Calculated properties

According to DFT-HSE06, SbO2(OH)·H2O in Pc has a calculated band gap of 4.28 eV.
At the rSCAN level, orthorhombic MgVO₃ in Cmcm, orthorhombic shows a calculated band gap of 1.71 eV.
At the DFT-HSE06 level, C16H20MnN2O18 in P-1 shows a calculated band gap of 2.05 eV.
At the PBEsol+D3(BJ) level, Li2BeSiTe4 in I-4 (at 2 GPa) shows a calculated band gap of 1.09 eV.